{"compound": "GaBP2", "space_group": "R3m", "system": "+3% biaxial strain in the (0001) plane", "method": "PBE+D3(BJ)", "cell length a [angstrom]": 3.612, "unit-cell parameter c [angstrom]": 17.44, "mass per unit volume [g cm⁻³]": 3.603, "average distance from each atom to its closest neighbor [angstrom]": 2.089, "shortest B–neighbor distance in the first coordination shell [angstrom]": 1.952, "maximum distance from B to its first-shell neighbors [angstrom]": 2.169}